Ni0.5Mg0.5WO4 (space group P2/c), random alloy by r2SCAN+U -> E_f -2.3 eV per atom
YGe₂ (space group No. 65) by DFT (PBEsol) -> magnetic moment 0.0 Bohr magnetons per atom
Pca2₁ Bi₂MoO₆(100)/P6₃/mmc WSe₂(0001) interface by r2SCAN+rVV10 -> shortest nearest-neighbour distance across the interface 3.12 Å, interface dipole Δ 0.175 eV
AuO (space group C2/c), (001) surface, 5.1 Å film by HSE06 hybrid DFT -> conduction band minimum below the vacuum level 5.7 eV
Na3Mn2SbO6 (space group C2/m) by r2SCAN+U and HSE06 -> ω_LO,max 628 1/cm
Y₂Ga (space group No. 59) by r2SCAN meta-GGA -> average volume of yttrium atoms by Bader partitioning 19.9 Å³, average volume of gallium atoms by Bader partitioning 36.9 Å³
SbN2Se2 (space group C2/m) by r2SCAN+rVV10 -> shortest N–N bond length 1.09 Å, nearest-neighbour bond length d(Sb–Se) 2.77 Å
Sc₃InGa₂N₆ (space group No. 156) by r2SCAN meta-GGA -> electron band mass 0.38 mₑ
Mg₅VCl₁₂ (space group No. 12) by r2SCAN+U+rVV10 -> magnetic moment 0.0 Bohr magnetons per atom
NbW3 (space group Immm) by r2SCAN meta-GGA -> mean atomic volume 16 Å^3/atom
Hf₂Pd₃In (space group No. 65) by r2SCAN meta-GGA -> average volume of hafnium atoms by Bader partitioning 13.6 Å³, average volume of palladium atoms by Bader partitioning 20.9 Å³, average volume of indium atoms by Bader partitioning 19.0 Å³
In2Ga3As3S3 (space group Pmm2) by r2SCAN+rVV10 -> average volume of indium atoms by Bader partitioning 20.1 Å³, average volume of gallium atoms by Bader partitioning 15.8 Å³, average volume of arsenic atoms by Bader partitioning 28.9 Å³, average volume of sulfur atoms by Bader partitioning 31.6 Å³